Computed values

Within r2SCAN, tetragonal calcium beryllium germanide (CaBeGe) [#129] is found to have a net magnetic moment per formula unit of 0.00 μB.
V12Zn3Si [Pmmm] was studied in r2SCAN, where its net magnetic moment per formula unit equals 0.00 μB.
Within EV93, tetragonal MnFePd intermetallic [#107] (remark: not the ground state) is found to have a net magnetic moment per formula unit of 6.84 μB.
Ti4CoAg3 [P4/mmm] was studied in PBEsol (remark: doubtful: it relaxed to a cell whose proportions differ from the given one's by over 8%; another spin order may be lower), where its net magnetic moment per formula unit equals 0.83 μB.
Within HSE06, trigonal ZnGaGeCON [#156] is found to have a net magnetic moment per formula unit of 0.00 μB.
BiAlSnO6 [P42nm] was studied in r2SCAN+rVV10, where its net magnetic moment per formula unit equals 0.00 μB.
Within LDA, monoclinic vanadium tin sulfide (VSn₃S₈) [#10] (remark: another spin order may be lower) is found to have a net magnetic moment per formula unit of 0.69 μB.
La3YTi4O14 [R-3m] was studied in r2SCAN, where its net magnetic moment per formula unit equals 0.00 μB.
Within r2SCAN, orthorhombic manganese iron carbide (Mn₃FeC₄) [#25] (remark: another spin order may be lower) is found to have a net magnetic moment per formula unit of 8.77 μB.
Within r2SCAN, cubic CaAcIn₂ intermetallic [#225] is found to have a net magnetic moment per formula unit of 0.00 μB.
Within r2SCAN, hexagonal Sc₁₀Ge₃Te₃ [#189] is found to have a net magnetic moment per formula unit of 3.15 μB.
cubic Hf₂CrMn intermetallic [#225] was studied in LDA (remark: another spin order may be lower), where its net magnetic moment per formula unit equals 2.14 μB.
monoclinic bismuth mercury sulfide (Bi₂HgS₄) [#12] was studied in r2SCAN+D4, where its net magnetic moment per formula unit equals 0.00 μB.
Within PBEsol, cubic manganese hexafluorotitanate [#225] (remark: other calculations of this phase find no net moment) is found to have a net magnetic moment per formula unit of 5.00 μB.
Within r2SCAN, tetragonal hafnium niobium nitride (Hf₇Nb₂N₉) [#107] is found to have a net magnetic moment per formula unit of 0.00 μB.
Within r2SCAN, tetragonal cerium protactinium oxide (CePa₄O₁₀) [#139] is found to have a net magnetic moment per formula unit of 0.00 μB.